Simulation summary

B19 MoRh
functional: r2SCAN with the coupling to phonons
linear specific heat coefficient γel (r2SCAN, incl. any SOC correction): 5.60 mJ/(mol K²)

Zr3GeO (Cmcm, #63)
functional: r2SCAN with the coupling to phonons
linear specific heat coefficient γel (r2SCAN, incl. any SOC correction): 5.50 mJ/(mol K²)

Sc6Al2C (Fm-3m, #225)
functional: r2SCAN with the coupling to phonons
linear specific heat coefficient γel (r2SCAN, incl. any SOC correction): 24.59 mJ/(mol K²)

Hf2AsTe2 (R-3m, #166)
functional: Eliashberg theory (on r2SCAN's linear response, with PBEsol's spin-orbit correction)
linear specific heat coefficient γel (r2SCAN, incl. any SOC correction): 4.79 mJ/(mol K²)
anisotropic Migdal–Eliashberg critical temperature Tc (r²SCAN, SOC-corrected where applicable): 0.2 K
λep: 0.39
isotropic Eliashberg Tc: 0.2 K
London magnetic penetration depth of the defect-free crystal (r2SCAN plus any SOC correction): 66 nm
ξ_clean (r²SCAN, incl. spin-orbit coupling correction, if any): 3406 nm